## langasite-type Sr3Ga3TaSi2O14
DFT (r2SCAN) results
powder d_eff: 0.55 pm/V
largest nonlinear optical coefficient d with fundamental and second harmonic polarised in the same direction: 0.79 pm/V
Miller δ: 0.050 pm/V